DFT results

NiPt<sub>2</sub>Y<sub>2</sub> (Immm) / r2SCAN meta-GGA / unscreened plasma energy of the conduction electrons 3.52 eV / minimum Drude plasma frequency over polarization directions 3.18 eV / position of the lowest plasmon resonance 12.25 eV / −Re(ε)/Im(ε) at a wavelength of 633 nm 0.13 / solar absorptivity of the opaque material 43 % / luminous transmittance of a 10 nm thick film 25 %
CuF<sub>11</sub>PdZr<sub>2</sub> (C2/m) / r2SCAN meta-GGA / shortest Cu–F bond length 1.96 Å / shortest Zr–F bond length 1.97 Å / shortest Pd–F bond length 2.18 Å
NaOsH2Br8 (C2/m) / r2SCAN+rVV10 / E_above_hull 8 meV per atom / cohesive energy E<sub>c</sub> 2.67 eV/atom / density ρ 4.45 g/cm3 / energy of formation including the spin-orbit interaction -0.487 eV/atom
Ba<sub>3</sub>P<sub>2</sub>Se<sub>8</sub> (P2<sub>1</sub>/c), K incorporated on the Ba sublattice, reduced coordinates (0.42, 0.52, 0.33), position 4e / r2SCAN+rVV10 with HSE06 band edges (remark: further charges may be stable) / ZPL (e⁻ capture at q = 0) 1.76 eV / Franck–Condon shift for electron capture at charge 0 0.45 eV / mean phonon energy ħω for electron capture at q = 0 26 meV / lower bound on the electron–phonon coupling strength (Huang–Rhys S) for electron capture at defect charge 0 17.0 / classical barrier for electron capture by multiphonon emission at a center of charge 0 0.96 eV / peak photon energy emitted if electron capture by the 0 charge state is radiative 1.31 eV